Computed values

According to r²SCAN-L, the magnesium cadmium mercury selenide MgCd$_2$HgSe$_4$ in P3m1 has a unit cell volume of 229.8 Å³ and a number of formula units Z of 1.

According to LDA, BSb in F-43m has a unit cell volume (Z = 4) of 139.8 Å³.

According to EAM (force field), Pd$_4$Cu$_5$ intermetallic in Immm has a unit cell volume of 240.1 Å³, a number of atoms in the cell of 18 and a volume per atom of 13.34 Å³.

According to r²SCAN+rVV10, Sb$_2$SiO$_5$ in Cmc2$_1$ has a unit cell volume of 426.2 Å³ and a number of atoms in the cell of 32.

At the r2SCAN level, BaSrHfPbO$_6$ in Pmm2 (remark: doubtful) shows a unit cell volume (Z = 1) of 148.0 Å³ and a volume per atom of 14.80 Å³.

According to r2SCAN, the copper beryllium aluminum selenide CuBe$_2$AlSe$_4$ in Pmn2$_1$ has a unit cell volume (16 atoms) of 309.8 Å³ and a volume per atom of 19.36 Å³.

According to PBEsol, Al3BNAs3 in P1 (remark: doubtful: it relaxed to a cell whose proportions differ from the given one's by over 8%) has a unit cell volume (Z = 1) of 137.4 Å³ and a volume per atom of 17.18 Å³.

According to r2SCAN, V$_2$GaC MAX phase has a unit cell volume of 94.16 Å³ and a number of formula units Z of 2.

According to CHGNet 0.3.0 (machine-learned potential), the yttrium titanium oxide YTiO$_3$ in Pm$\bar{3}$m has a unit cell volume (5 atoms) of 59.02 Å³.

At the PBEsol level, In$_6$P$_3$AsSb$_2$ in P3m1 shows a unit cell volume (12 atoms) of 345.3 Å³.

According to r2SCAN, the yttrium palladium telluride Y$_5$Pd$_2$Te in I4/mcm has a unit cell volume (Z = 4) of 827.5 Å³.

According to PBEsol, PtGeTe in Pmn21 has a unit cell volume (6 atoms) of 127.5 Å³.

At the r2SCAN level, Cu$_3$Ag$_2$Zn intermetallic in Cmmm shows a unit cell volume of 332.0 Å³, a number of formula units Z of 4 and a volume per atom of 13.83 Å³.

According to r2SCAN, ordered Zr$_{0.8}$Ti$_{0.2}$N in I4/m has a unit cell volume (20 atoms) of 232.2 Å³ and a volume per atom of 11.61 Å³.

At the PBE+D4 level, ordered CdSe$_{0.75}$S$_{0.25}$ in P$\bar{4}$3m shows a unit cell volume (8 atoms) of 224.9 Å³.

According to PBE, Pb$_2$ZrTiO$_6$ (PZT 50/50) in Pmm2 has a unit cell volume of 142.8 Å³ and a number of atoms in the cell of 10.

At the r2SCAN level, ZrTiPdIn intermetallic in P4mm shows a unit cell volume (4 atoms) of 74.92 Å³ and a volume per atom of 18.73 Å³.

According to r2SCAN, Ca$_{12}$Hf$_5$GeO$_{24}$ in P2/m has a unit cell volume of 542.2 Å³ and a number of formula units Z of 1.

According to PET-OMAD-S (machine-learned potential), InAl3P4 in I-42m has a unit cell volume (16 atoms) of 344.8 Å³.

At the PET-OMAD-S (machine-learned potential) level, PbGe3O8 in Immm shows a unit cell volume of 254.0 Å³ and a number of formula units Z of 2.

At the r2SCAN level, WMoRu5Ag in Amm2 shows a unit cell volume of 229.1 Å³, a number of atoms in the cell of 16 and a volume per atom of 14.32 Å³.

At the PBE level, simple cubic bismuth shows a unit cell volume (1 atom) of 35.10 Å³ and a volume per atom of 35.10 Å³.

At the r²SCAN+U level, the indium vanadium fluoride In$_2$VF$_4$ in Pbam shows a unit cell volume of 253.0 Å³, a number of atoms in the cell of 14 and a volume per atom of 18.07 Å³.

According to EAM (force field), Ni$_6$CuAl intermetallic in P4/mmm has a unit cell volume of 92.35 Å³, a number of atoms in the cell of 8 and a volume per atom of 11.54 Å³.

At the r2SCAN level, HfZrBi intermetallic in I4/mmm shows a unit cell volume of 283.2 Å³ and a number of atoms in the cell of 12.

According to r2SCAN, ZnInAlS4 in I-4 has a unit cell volume of 317.9 Å³ and a number of atoms in the cell of 14.

According to PET-OMat-S (machine-learned potential), Sc4SeTe2 in R-3m has a unit cell volume (hexagonal axes, Z = 3) of 517.3 Å³.

According to vdW-DF-cx, MoSeTe in P6$_3$mc has a unit cell volume of 136.5 Å³ and a number of atoms in the cell of 6.

According to r2SCAN, the hafnium tantalum niobium carbide Hf$_2$TaNbC$_4$ in Cmmm has a unit cell volume of 188.3 Å³ and a number of formula units Z of 2.

According to PET-OMat-S (machine-learned potential), CoCuAl2 in Fm-3m has a unit cell volume of 198.4 Å³ and a number of formula units Z of 4.

At the PET-OMAD-S (machine-learned potential) level, the tungsten aluminum indium oxide W$_2$AlInO$_8$ in Pmmm shows a unit cell volume of 134.3 Å³ and a number of formula units Z of 1.

At the HSE06+D3 level, Cu (copper) in Fm$\bar{3}$m shows a unit cell volume of 44.60 Å³ and a number of atoms in the cell of 4.